Computed values

* ZrNiIrIn (space group F-43m): r2SCAN conventional cell volume 264.2 Å³, number of formula units Z 4
* CsSr2GdTe4 (space group I4/mmm): r2SCAN+rVV10 conventional cell volume (Z = 2) 616.0 Å³